Crystal & Space group & Case & Functional & Remark & Linear specific heat coefficient γ [mJ/(mol K²)] \\
\hline
SmNi2Si2 & I4/mmm & (100) surface, 4.0 Å film & PBEsol+DMFT & - & 14.315 \\
TaFe2S4 & Cm & on the lattice of VFe2S4 & PBEsol+DMFT & doubtful: the result may owe much to the strain of another method's geometry & 16.646 \\